First-principles data

Cu4 K2 S9 Y4 (space group C2/m, monoclinic) was studied in DFT (r2SCAN), where its Cu–S nearest-neighbor distance equals 2.33 Å, its Y–S nearest-neighbor distance equals 2.67 Å and its K–S nearest-neighbor distance equals 3.14 Å. ZnInAlTe3Se (space group P1) was studied in r2SCAN+rVV10, where its Al–Se nearest-neighbor distance equals 2.42 Å, its Zn–Se nearest-neighbor distance equals 2.49 Å, its Al–Te nearest-neighbor distance equals 2.62 Å and its In–Se nearest-neighbor distance equals 2.63 Å.